Computed values

monoclinic aluminum molybdenum bromide AlMoBr7 (Pc); r²SCAN+U+rVV10; formation energy per atom: -0.8 eV per atom